{"compound": "FrRb₂Ag₃P₂", "space_group": "R-3m", "method": "HSE06", "calculated direct band gap [eV]": 1.89, "calculated energy gap including spin-orbit interaction [eV]": 1.84, "calculated minimum direct band gap with spin-orbit coupling [eV]": 1.84}
{"compound": "LaY₄Sb₅", "space_group": "Immm", "method": "r2SCAN+rVV10", "La 5d projected DOS at the Fermi level (states/eV per La atom)": 0.14, "La 4f projected DOS at the Fermi level (states/eV per La atom)": 0.029, "Y 4d projected DOS at the Fermi level (states/eV per Y atom)": 0.11, "Sb 5s projected DOS at the Fermi level (states/eV per Sb atom)": 0.00, "Sb 5p projected DOS at the Fermi level (states/eV per Sb atom)": 0.084}
{"compound": "HfZr₂Cu", "space_group": "Cmcm", "method": "r2SCAN", "net spin moment [Bohr magnetons per atom]": 0.00}
{"compound": "LaCeIr₂Ga₆", "space_group": "Amm2", "method": "MACE-MPA-0 (machine-learned potential)", "Hill shear modulus [GPa]": 24.29, "Hill-averaged Young's modulus [GPa]": 66.12, "maximum zone-centre phonon frequency ω_max of the modelled cell [cm⁻¹]": 239.4, "mixing energy relative to LaIrGa₃ and CeIrGa₃ in the I4mm structure [meV per atom]": 3.413, "Poisson's ratio (Hill)": 0.361, "polycrystalline longitudinal elastic wave velocity v_l [km s⁻¹]": 3.516}